DFT results

Crystal  Symmetry  Theory  Mean atomic volume [A^3/atom]
Gd₆NiTe₂  P6̄2m  r²SCAN+rVV10  27.0